Calculated properties

Formula  Symmetry  System  lab value  Theory  Result
hexagonal boron nitride (BN)  P-6m2, #187  isolated sheet, thickness of 3 layers  -  rev-vdW-DF2  energy of cleavage 0.38 J/m^2
monoclinic MgNi2H6 (magnesium nickel hydride)  C2/m, #12  -  -  the learned potential PET-OMATPES, at its own relaxed structure and not DFT's  MLIP-relaxed volume 7.35 Å^3/atom; formation energy from a machine learning potential at its own optimized geometries -0.081 eV per atom; formation energy with respect to competing phases, with relaxations and energies from the same ML interatomic potential 52 meV atom⁻¹
tetragonal Sr2Ru3RhSi4 (strontium ruthenium rhodium silicide)  P-4m2, #115  -  -  r²SCAN  net magnetic moment μ 0.00 μ_B/atom
trigonal CH3NCl5  P-3, #147  -  -  r2SCAN+D4  theoretical minimum direct energy gap 4.16 eV
WO2Cl2  Pmc21  -  WO2Cl2 (phase not stated): density 4.67 g/cm³  r2SCAN+rVV10  crystallographic density Dx 4.05 g/cc; cohesive energy (E_coh) 5.14 eV per atom
trigonal InBP2  P3m1, #156  -  -  PET-OMAD-S (machine-learned potential)  GH 44.97 GPa; aggregate Young's modulus Y (VRH) 115.5 GPa; second-order elastic constant C11 125.8 GPa; second-order elastic constant C12 50.99 GPa; second-order elastic constant C13 61.02 GPa; second-order elastic constant C33 243.6 GPa
trigonal GaAl2P2Sb  P3m1, #156  uniaxial strain ∥ [0001]: +2%  -  GGA-PBEsol  lowest optical-branch frequency at the BZ center (negative for an imaginary mode) 59.02 1/cm
hexagonal KNaTe (potassium sodium telluride)  P6_3mc, #186  -  -  r²SCAN  ion-clamped dielectric constant 4.09; lowest optical phonon frequency at Γ 59 1/cm; highest zone-centre vibrational frequency including the LO shift 195 1/cm
joséite-A (Bi4TeS2)  -  -  -  HSE06 with spin-orbit coupling  bandgap calculated using HSE06 with SOC 0.00 eV
orthorhombic Nb3V2N5 (niobium vanadium nitride)  Amm2, #38  (010) slab, 14.3 Å slab  -  GGA-PBEsol  vacuum work function 4.04 eV
tetragonal Mg3ZnO4 (magnesium zinc oxide)  I4/mmm, #139  temperature: 300, carriers: holes, doping: 19  -  r²SCAN  μh (AMSET, 300 K, second-best axis) 74 cm²/(V s); ratio of POP to total scattering rate for holes in the pristine crystal at T = 300 K 96 %; AMSET-calculated mobility at 300 K for a hole concentration of 10¹⁹ cm⁻³ 38 cm²/(V s); AMSET electrical conductivity at 300 K for a hole concentration of 10¹⁹ cm⁻³ 61 S/cm; peak p-type ZT at 300 K with an assumed lattice thermal conductivity 0.44; DP constant for holes 2.6 eV
trigonal Th3OsRhSb3 (thorium osmium rhodium antimonide)  P3m1, #156  -  -  r²SCAN  bulk elastic modulus 96 GPa
cubic AcCrO3 (actinium chromium oxide)  Pm-3m, #221  -  -  HSE  theoretical minimum direct energy gap 4.53 eV
monoclinic ZnTeO4  P2/c, #13  -  -  MACE-MPA-0 (machine-learned potential)  lowest optical-branch frequency at the BZ center (negative for an imaginary mode) 87.02 1/cm
NbSiS4  P-3m1  -  -  r²SCAN  net magnetic moment μ 0.00 μ_B/atom
rock-salt LaTe  Fm-3m  -  -  GGA-PBE  second-order elastic constant C44 6.79 GPa; νH 0.343